At the r2SCAN meta-GGA level, monoclinic ThCu5Sb (space group No. 11) shows a volume of the conventional unit cell of 232.5 Å³ and a number of formula units Z of 2.

According to MACE-MPA-0 (machine-learned potential), trigonal Cu3O (space group No. 162) has a volume of the conventional unit cell of 88.49 Å³ and a number of atoms in the cell of 8.

According to r2SCAN meta-GGA, orthorhombic Zr3GeO (space group No. 63) has a volume of the conventional unit cell (20 atoms) of 335.8 Å³ and a volume per atom of 16.79 Å³.

According to r²SCAN+rVV10, cubic Ga3AlP4 (space group No. 215) has a volume of the conventional unit cell of 161.4 Å³ and a number of atoms in the cell of 8.

At the GFN1-xTB (tight binding) level, monoclinic TaMo3S6Se2 (space group No. 6) shows a volume of the conventional unit cell (Z = 1) of 213.6 Å³.

According to r2SCAN meta-GGA, Zn4O2NF (space group I-4) has a volume of the conventional unit cell of 198.6 Å³ and a number of formula units Z of 2.

At the GGA-PBEsol level, Ti2Mn2Co2AlGe (space group P-4m2) shows a volume of the conventional unit cell of 95.77 Å³ and a number of atoms in the cell of 8.

According to PET-OMat-S (machine-learned potential), orthorhombic Ta2ZnSi (space group No. 47) has a volume of the conventional unit cell (Z = 1) of 63.43 Å³.

According to r²SCAN+U, monoclinic Li11FeCr2Ti4O18 (space group No. 12) has a volume of the conventional unit cell of 638.6 Å³ and a number of atoms in the cell of 72.

According to r2SCAN meta-GGA, CoNiZn2 (space group I4/mmm) has a volume of the conventional unit cell (Z = 2) of 95.36 Å³.

According to PET-OMat-S (machine-learned potential), tetragonal Ta4NiCo (space group No. 97) has a volume of the conventional unit cell (12 atoms) of 186.9 Å³.

At the rVV10 level, monoclinic C2H7ClN4O5 (space group No. 14) shows a volume of the conventional unit cell of 709.3 Å³ and a number of atoms in the cell of 76.

According to r2SCAN meta-GGA, triclinic Cd3Be(SCN)8 (space group No. 1) has a volume of the conventional unit cell of 647.6 Å³ and a number of formula units Z of 1.

According to GGA-PBEsol, orthorhombic Hf2WTiO8 (space group No. 21) has a volume of the conventional unit cell of 309.2 Å³ and a number of formula units Z of 2.

According to vdW-DF2, tetragonal Ag2ZnGeS4 (space group No. 121) has a volume of the conventional unit cell (Z = 2) of 384.7 Å³.

At the GGA-PBEsol level, orthorhombic AuCuHg2Si2 (space group No. 22) shows a volume of the conventional unit cell of 422.9 Å³, a number of formula units Z of 4 and a volume per atom of 17.62 Å³.

According to rev-vdW-DF2, hexagonal MoSeTe (space group No. 186) has a volume of the conventional unit cell of 136.6 Å³, a number of atoms in the cell of 6 and a volume per atom of 22.76 Å³.

According to r2SCAN meta-GGA, tetragonal Cu5ZnO8 (space group No. 119) has a volume of the conventional unit cell of 280.0 Å³, a number of formula units Z of 2 and a volume per atom of 10.00 Å³.

According to r2SCAN meta-GGA, tetragonal FeAlN2 (space group No. 115) has a volume of the conventional unit cell (Z = 2) of 86.00 Å³.

At the rVV10 level, SnGeSb4Te8 (space group Cm) shows a volume of the conventional unit cell of 940.0 Å³, a number of formula units Z of 2 and a volume per atom of 33.57 Å³.

According to DFT-LDA, cubic LuGa3 (space group No. 221) has a volume of the conventional unit cell of 68.42 Å³ and a number of formula units Z of 1.

According to PET-OMat-S (machine-learned potential), Hf2Cu3Ga (space group R-3m) has a volume of the conventional unit cell (hexagonal axes, 18 atoms) of 275.9 Å³.

At the r²SCAN+D4 level, trigonal La5Ge2Se2 (space group No. 164) shows a volume of the conventional unit cell (9 atoms) of 287.6 Å³.

At the HSE06 hybrid DFT level, tetragonal BaAc2O4 (space group No. 122) shows a volume of the conventional unit cell of 489.7 Å³ and a number of atoms in the cell of 28.

At the r²SCAN+rVV10 level, monoclinic RbHg2Br5 (space group No. 11) shows a volume of the conventional unit cell (Z = 2) of 533.0 Å³ and a volume per atom of 33.31 Å³.

At the PET-OMAD-S (machine-learned potential) level, wurtzite beryllia (space group No. 186) shows a volume of the conventional unit cell of 27.51 Å³ and a number of formula units Z of 2.

According to GGA-PBE, NbGa3 (space group Fmmm) has a volume of the conventional unit cell of 257.3 Å³ and a number of formula units Z of 4.

At the revTPSS level, cubic NiSi2 (nickel disilicide) (space group No. 225) shows a volume of the conventional unit cell of 155.2 Å³ and a number of formula units Z of 4.

At the r2SCAN meta-GGA level, Cd2SSe (space group P63mc) shows a volume of the conventional unit cell (8 atoms) of 217.2 Å³.

At the PET-OMAD-S+D3(BJ) (machine-learned potential) level, orthorhombic SnO2 (stannic oxide) (space group No. 61) shows a volume of the conventional unit cell of 301.2 Å³, a number of formula units Z of 8 and a volume per atom of 12.55 Å³.

According to r²SCAN+rVV10, monoclinic Ti4CO5 (space group No. 12) has a volume of the conventional unit cell (20 atoms) of 214.2 Å³ and a volume per atom of 10.71 Å³.

At the r²SCAN+rVV10 level, monoclinic AlAsS3 (space group No. 12) shows a volume of the conventional unit cell (20 atoms) of 433.8 Å³.